## CaHfZr2N4 in Imma
r2SCAN results
daylight transmittance of a 10 nm film: 85 %
spectral width of the hyperbolic regime: 0.00 eV
average imaginary part of the interband relative permittivity (800–2500 nm): 5.6

## Sr2CaN in Immm
r²SCAN+rVV10 results
volume magnetization μ0M: 0.041 T
P(EF): 7 %

## FrAgCuPo2 in I-4m2
r2SCAN results
wavenumber of the lowest-lying optical phonon at the Brillouin zone centre (negative if imaginary): 18.39 1/cm

## triclinic C30H30CoN4O10 in P-1, no. 2
r²SCAN+rVV10 results
Vzz at the Co nucleus: 9.85 ×10²¹ V/m²
EFG asymmetry (Co): 0.59
Co quadrupolar coupling magnitude: 100 MHz
highest Co NQR frequency: 20.6 MHz

## RbCdAsF6 in P312
SevenNet-0 (machine-learned potential) results
wavenumber of the lowest-lying optical phonon at the Brillouin zone centre (negative if imaginary): -152.8 1/cm

## CaSn4Se5 in I4/m
HSE06 results
computed lowest direct bandgap: 0.58 eV

## YTiSn in P4/nmm
r2SCAN results
stiffness coefficient c11: 115 GPa
stiffness coefficient c12: 78.0 GPa
stiffness coefficient c13: 44.8 GPa
stiffness coefficient c33: 162 GPa
stiffness coefficient c44: 44.7 GPa
stiffness coefficient c66: 85.9 GPa

## cubic LiCoC4O4 in P-43m, no. 215, P = 4 GPa
HSE06+BSE results
EX (lowest bright state): 3.027 eV
refractive index at 589 nm including excitonic effects: 1.858